Compound  Symmetry  Theory  Remark  Electrical resistivity at 300 K [uOhm cm]  experiment
LaAgGa2  R-3m  DFT (PBEsol)  -  30.2  -
Si5C  P3m1  DFT (PBEsol)  doubtful  88.2  -
fluorite-type CoSi2  -  DFT (r2SCAN)  -  9.0  resistivity 15 μΩ cm (single crystal, 298 K, high residual resistivity from defects)
YScTe  P4/nmm  DFT (PBEsol)  -  39.5  -
Ti2CAs  P6_3/mmc  DFT (r2SCAN)  -  40.0  -
AlB2-type BaGa2  P6/mmm  DFT (r2SCAN)  -  83.0  -
NaCo2As2  I4/mmm  DFT (r2SCAN)  -  32.8  -
ZrGeSb  P4/nmm  DFT (r2SCAN)  -  23.0  -
CaAu2  Imma  PBEsol with spin–orbit coupling  -  12.0  -
ScFe4Al8  I4/mmm  DFT (PBEsol)  -  21.0  -
ScHfSnN  P-3m1  DFT (r2SCAN)  -  20.0  -